| crystal | space group | functional | result |
|---|---|---|---|
| tetragonal Ir4Zn2GaGe | P4/mmm, no. 123 | DFT-r2SCAN | Ir 5d electron count per atom (filled states) 8.3; occupied Ir 5d band center relative to the Fermi level -3.31 eV; Zn 3d electron count per atom (filled states) 10; occupied Zn 3d band center relative to the Fermi level -7.70 eV; Ga 4s electron count per atom (filled states) 1.2; occupied Ga 4s band center relative to the Fermi level -8.47 eV |
| alpha-TeO2 | P41212 | DFT-r2SCAN | Te 5s electron count per atom (filled states) 1.4; tellurium 5s band centre (filled states only, valence band top at zero) -8.04 eV; Te 5p electron count per atom (filled states) 1.8; tellurium 5p band centre (filled states only, valence band top at zero) -4.43 eV; O 2p electron count per atom (filled states) 5.0; oxygen 2p band centre (filled states only, valence band top at zero) -2.82 eV |
| Ca2Mg3Pt2 | C2/m | DFT-r2SCAN | Pt 5d electron count per atom (filled states) 9.5; occupied Pt 5d band center relative to the Fermi level -3.16 eV |
| ScZr2Pd2 | P4/mbm | DFT-r2SCAN | Sc 3d electron count per atom (filled states) 1.7; occupied Sc 3d band center relative to the Fermi level -1.31 eV; Zr 4d electron count per atom (filled states) 3.0; occupied Zr 4d band center relative to the Fermi level -1.95 eV; Pd 4d electron count per atom (filled states) 9.2; occupied Pd 4d band center relative to the Fermi level -3.88 eV |
| orthorhombic ZnIBr | Ima2, no. 46 | r²SCAN+rVV10 | Zn 3d electron count per atom (filled states) 10; zinc 3d band centre (filled states only, valence band top at zero) -5.95 eV; I 5p electron count per atom (filled states) 5.5; iodine 5p band centre (filled states only, valence band top at zero) -1.29 eV; Br 4p electron count per atom (filled states) 5.6; bromine 4p band centre (filled states only, valence band top at zero) -2.02 eV |
| trigonal MnZrI6 | P-31c, no. 163 | r²SCAN+U+rVV10 | Mn 3d electron count per atom (filled states) 5.3; manganese 3d band centre (filled states only, valence band top at zero) -3.72 eV; Zr 4d electron count per atom (filled states) 2.6; I 5p electron count per atom (filled states) 5.3; iodine 5p band centre (filled states only, valence band top at zero) -1.74 eV |
| KMnCrCl6 | P-31c | r²SCAN+U+rVV10 | Cl 3p electron count per atom (filled states) 5.6; chlorine 3p band centre (filled states only, valence band top at zero) -2.39 eV |
| LiCuPaS3 | P21/m | DFT-r2SCAN | Cu 3d electron count per atom (filled states) 9.7; copper 3d band centre (filled states only, valence band top at zero) -3.45 eV; Pa 6d electron count per atom (filled states) 2.6; Pa 5f electron count per atom (filled states) 1.8; protactinium 5f band centre (filled states only, valence band top at zero) -1.81 eV; S 3p electron count per atom (filled states) 4.7 |
| orthorhombic BiMn2OsO8 | Cmmm, no. 65 | r²SCAN+U | Os 5d electron count per atom (filled states) 5.2; occupied Os 5d band center relative to the Fermi level -5.40 eV; O 2p electron count per atom (filled states) 4.9; occupied O 2p band center relative to the Fermi level -4.49 eV |
| orthorhombic U3Ni4Si4 | Immm, no. 71 | DFT-r2SCAN | U 6d electron count per atom (filled states) 2.9; occupied U 6d band center relative to the Fermi level -2.93 eV; U 5f electron count per atom (filled states) 2.8; occupied U 5f band center relative to the Fermi level -0.70 eV; Ni 3d electron count per atom (filled states) 8.8; occupied Ni 3d band center relative to the Fermi level -2.40 eV |
| rhombohedral Li8ZrO6 | R-3, no. 148 | DFT-r2SCAN | Zr 4d electron count per atom (filled states) 1.9; zirconium 4d band centre (filled states only, valence band top at zero) -2.48 eV; O 2p electron count per atom (filled states) 5.3; oxygen 2p band centre (filled states only, valence band top at zero) -1.36 eV |
| rhombohedral Y2Ru3Zn | R-3m, no. 166 | DFT-r2SCAN | Y 4d electron count per atom (filled states) 2.2; occupied Y 4d band center relative to the Fermi level -2.26 eV; Ru 4d electron count per atom (filled states) 7.4; occupied Ru 4d band center relative to the Fermi level -2.31 eV; Zn 3d electron count per atom (filled states) 9.9; occupied Zn 3d band center relative to the Fermi level -7.29 eV |
| monoclinic BaReO4F | C2/m, no. 12 | DFT-r2SCAN | Ba 5p electron count per atom (filled states) 5.9; barium 5p band centre (filled states only, valence band top at zero) -9.27 eV; Re 5d electron count per atom (filled states) 3.8; rhenium 5d band centre (filled states only, valence band top at zero) -3.97 eV; O 2p electron count per atom (filled states) 4.8; oxygen 2p band centre (filled states only, valence band top at zero) -1.78 eV |
| orthorhombic EuPd2Ge | Pnma, no. 62 | DFT-r2SCAN | Ge 4s electron count per atom (filled states) 1.3; occupied Ge 4s band center relative to the Fermi level -9.05 eV; Ge 4p electron count per atom (filled states) 2.8; occupied Ge 4p band center relative to the Fermi level -3.12 eV |
| cubic Ti3ZnN | Pm-3m, no. 221 | DFT-r2SCAN | Ti 3d electron count per atom (filled states) 2.9; occupied Ti 3d band center relative to the Fermi level -2.04 eV; Zn 3d electron count per atom (filled states) 9.9; occupied Zn 3d band center relative to the Fermi level -7.21 eV; N 2p electron count per atom (filled states) 4.2; occupied N 2p band center relative to the Fermi level -5.64 eV |
| anti-CdI2-type Ti2O | - | DFT-r2SCAN | Ti 3d electron count per atom (filled states) 2.8; occupied Ti 3d band center relative to the Fermi level -1.93 eV; O 2p electron count per atom (filled states) 5.0; occupied O 2p band center relative to the Fermi level -7.44 eV |
| hexagonal Mn(OH)Br | P63mc, no. 186 | r²SCAN+U+rVV10 | Br 4p electron count per atom (filled states) 5.6; bromine 4p band centre (filled states only, valence band top at zero) -2.43 eV |
| orthorhombic Y2Ni2Au | Cmmm, no. 65 | DFT-r2SCAN | Y 4d electron count per atom (filled states) 2.2; occupied Y 4d band center relative to the Fermi level -2.45 eV; Ni 3d electron count per atom (filled states) 8.9; occupied Ni 3d band center relative to the Fermi level -1.89 eV; Au 5d electron count per atom (filled states) 9.6; occupied Au 5d band center relative to the Fermi level -4.93 eV |
| YbCoIn5 | P4/mmm | DFT-r2SCAN | Yb 5d electron count per atom (filled states) 2.3; occupied Yb 5d band center relative to the Fermi level -3.10 eV; Yb 4f electron count per atom (filled states) 13.7; occupied Yb 4f band center relative to the Fermi level -0.47 eV; Co 3d electron count per atom (filled states) 8.0; occupied Co 3d band center relative to the Fermi level -1.53 eV |
| K2Pu2VS6 | C2/m | r²SCAN+rVV10 | K 3p electron count per atom (filled states) 6.0; occupied K 3p band center relative to the Fermi level -14.08 eV; Pu 6d electron count per atom (filled states) 2.3; Pu 5f electron count per atom (filled states) 5.1; occupied Pu 5f band center relative to the Fermi level -1.53 eV; V 3d electron count per atom (filled states) 3.6 |
| natrochalcite-type RbCu2H3Se2O10 | - | r²SCAN+U | Se 4p electron count per atom (filled states) 1.4; selenium 4p band centre (filled states only, valence band top at zero) -5.66 eV; O 2p electron count per atom (filled states) 5.0; oxygen 2p band centre (filled states only, valence band top at zero) -2.94 eV |
| orthorhombic SiTe2 | Ibam, no. 72 | r²SCAN+rVV10 | Si 3p electron count per atom (filled states) 2.5; Te 5s electron count per atom (filled states) 1.8; tellurium 5s band centre (filled states only, valence band top at zero) -10.65 eV; Te 5p electron count per atom (filled states) 4.2; tellurium 5p band centre (filled states only, valence band top at zero) -2.31 eV |
| orthorhombic ScHf2Ni4Ge2Si2 | Immm, no. 71 | DFT-r2SCAN | Ge 4s electron count per atom (filled states) 1.3; occupied Ge 4s band center relative to the Fermi level -9.32 eV; Ge 4p electron count per atom (filled states) 3.1; occupied Ge 4p band center relative to the Fermi level -3.45 eV; Si 3p electron count per atom (filled states) 3.2; occupied Si 3p band center relative to the Fermi level -4.03 eV |
| Tl8HgO4 | C2/m | r²SCAN+rVV10 | Tl 6s electron count per atom (filled states) 1.6; occupied Tl 6s band center relative to the Fermi level -4.77 eV; Tl 6p electron count per atom (filled states) 1.0; occupied Tl 6p band center relative to the Fermi level -3.56 eV; Hg 5d electron count per atom (filled states) 9.9; occupied Hg 5d band center relative to the Fermi level -6.57 eV |